Calculated properties

CuAl0.633Sc0.367O2 [P63/mmc], random alloy
functional: r2SCAN meta-GGA
volume: 10.9 Å³/atom